a ZrTiSn(100) slab (I4/mmm, No. 139) (7.9 Å thick layer) was studied in PBEsol+DMFT, where its electronic heat capacity coefficient equals 19.368 mJ/(mol K²).